Mg2ZnBi2 (P3m1, No. 156) was studied in r²SCAN+rVV10, where its bulk over shear modulus equals 2.64, its longitudinal sound speed equals 3.14 km/s, its transverse sound speed equals 1.58 km/s, its mean sound speed equals 1.77 km/s, its Debye temperature equals 177 K and its minimum lattice thermal conductivity equals 0.40 W/(m K).
La8Ge5P (I-4) was studied in r²SCAN, where its electrons per atom (filled shells, La 5d) equals 2.0, its electrons per atom (filled shells, La 4f) equals 0.2, its band centre from the Fermi level (filled shells, La 4f) equals -1.45 eV, its electrons per atom (filled shells, Ge 4s) equals 1.4, its band centre from the Fermi level (filled shells, Ge 4s) equals -7.82 eV and its electrons per atom (filled shells, Ge 4p) equals 3.0.
Zr3Fe2Si3(021) surface (Cmcm, No. 63) (top layer Zr, then Si) was studied in r²SCAN, where its work function equals 3.5 eV.
Within r²SCAN+rVV10, a Co2Al9(101) (P21/c)/Bi2Ru2O7(111) (Fd-3m) stack is found to have a work of separation of 3.03 J/m², a shortest distance across of 1.76 Å and a contact potential of -1.06 eV.
Within r²SCAN, Y2Zr2O7 (Fd-3m, No. 227) (remark: without LO-TO splitting) is found to have a top optical phonon of 778 cm-1.
ZnWO4 (C2/c, No. 15) (at 300 K) was studied in r²SCAN+rVV10, where its frequency below which heat is carried (50%) equals 54 cm-1 and its frequency below which heat is carried (90%) equals 190 cm-1.
Within HSE06 with spin–orbit coupling, electrons in W3MoSe8 (P-6m2) is found to have a Seebeck coefficient at 600 K (doping 1e+18 per cm³) of -643 μV/K, a Seebeck coefficient at 600 K (doping 1e+19 per cm³) of -446 μV/K, a Seebeck coefficient at 600 K (doping 1e+20 per cm³) of -254 μV/K and a Seebeck coefficient at 600 K (doping 1e+21 per cm³) of -96 μV/K.
Within r²SCAN+rVV10, C6H4Cl2N2Ni (Pnma, No. 62) is found to have a mean spins with what they induce (Ni) of 2 μB.
C8H2O3Cl2 (C2/c, No. 15) was studied in r²SCAN+rVV10, where its field gradient Vzz (H) equals 2.74 ×10²¹ V/m², its field gradient's asymmetry (H) equals 0.06, its quadrupole coupling size (H) equals 0.189 MHz, its highest NQR line (H) equals 0.145 MHz, its field gradient Vzz (Cl) equals 36.9 ×10²¹ V/m² and its field gradient's asymmetry (Cl) equals 0.25.
A native N interstitial in InGa2N3 (Cmc21, No. 36) was studied in r²SCAN with HSE06 band edges (remark: further charges may be stable), where its transition level below conduction band (+3/+2) equals 2.13 eV, its transition level below conduction band (+2/+1) equals 1.73 eV, its transition level above valence band (+1/0) equals 1.73 eV and its transition level below conduction band (+1/0) equals 0.44 eV.
Within HSE06, CuIr3 (Cmmm, No. 65) (+2.4% uniaxial strain along [100], other dimensions held) is found to have a calculated band gap of 0.0 eV.
Within r²SCAN with spin–orbit coupling, In3SbS6 (P21/m) is found to have a undoped Seebeck coefficient (best conducting, 900 K) of -675 μV/K, a undoped Seebeck coefficient (second, 900 K) of -406 μV/K and a undoped Seebeck coefficient (third, 900 K) of -648 μV/K.
Mn2FeGeN (P4/mmm, No. 123) was studied in r²SCAN, where its net moment equals 0.5 μB/atom.
Ag22Cu8TiTa8MoTe40 (P-4, No. 81) was studied in r²SCAN, where its bulk modulus equals 23 GPa.
Within r²SCAN+U, TlNiCo3O8 (C2/m) is found to have a shear modulus of 55.4 GPa, a Young's modulus of 141 GPa, a Poisson ratio of 0.27, a density of 6.24 g/cm³, a hydrostatic bulk modulus of 95.1 GPa and a universal anisotropy index of 2.6.
NbZn2Ga (P4/mmm, No. 123) was studied in r²SCAN+rVV10, where its net moment equals 0.0 μB/atom.